Calculated properties

amorphous As25Sb5Se41.3Te28.7 | r2SCAN+D3 (remark: a learned potential made the glass) | energy of formation: 0.010 eV atom⁻¹
non-crystalline As0.23Sb0.21S0.56 | r2SCAN+D3 (remark: a learned potential made the glass) | energy of formation: -0.132 eV atom⁻¹
non-crystalline As0.53Te0.296Se0.174 | r2SCAN+D3 (remark: a learned potential made the glass) | energy of formation: 0.078 eV atom⁻¹
non-crystalline Mg0.44Si0.38Al0.18O1.47 | r2SCAN meta-GGA (remark: a learned potential made the glass) | energy of formation: -2.959 eV atom⁻¹